crystal, symmetry, method, result
Sb2Al2NAs3, P-4m2, DFT (PBEsol), unit cell volume (8 atoms) 187.8 Å³
SrCuN, P42/mmc, MACE-MPA-0 (machine-learned potential), unit cell volume 105.3 Å³; number of atoms in the cell 6; volume per atom 17.55 Å³
Zr4Al3C5Bi2, R3m, DFT (r2SCAN), "unit cell volume (hexagonal axes, 42 atoms) 668.2 Å³"
ilmenite NiTiO3, R-3, revTPSS, unit cell volume (hexagonal axes) 300.9 Å³; number of formula units Z 6
hexagonal Pd2Si, -, DFT (PBEsol), unit cell volume (9 atoms) 124.8 Å³
B3AlP2Sb2, "Amm2, No. 38", DFT (PBE), unit cell volume (Z = 2) 273.2 Å³; volume per atom 17.08 Å³
HfSeS, "P2/m, No. 10", SevenNet-l3i5+D3(BJ) (machine-learned potential), unit cell volume 139.2 Å³; number of formula units Z 2
CdCu2SiSe4, "I-42m, No. 121", DFT (PBEsol), unit cell volume 350.6 Å³; number of atoms in the cell 16
alpha-Mg3Bi2, P-3m1, B3LYP, unit cell volume (Z = 1) 144.2 Å³; volume per atom 28.85 Å³
Ga2InAs2Sb, "I-4m2, No. 119", PET-OMat-S (machine-learned potential), unit cell volume 333.5 Å³; number of formula units Z 2; volume per atom 27.79 Å³
Ti3LaO6, "C2/m, No. 12", r2SCAN+U, unit cell volume 271.6 Å³; number of atoms in the cell 20
K2MgS2, Ibam, DFT (r2SCAN), unit cell volume 552.2 Å³; number of formula units Z 4
InCoMn, "I4mm, No. 107", PET-OMat-S (machine-learned potential), unit cell volume (6 atoms) 90.20 Å³
Sr6SeSTe4, C2/m, DFT (PBEsol), unit cell volume 797.9 Å³; number of atoms in the cell 24
MoLa2O6, "I-42m, No. 121", DFT (r2SCAN), unit cell volume (Z = 2) 297.5 Å³; volume per atom 16.53 Å³
Zn6ScY, "P4/mmm, No. 123", WC, unit cell volume (Z = 1) 132.4 Å³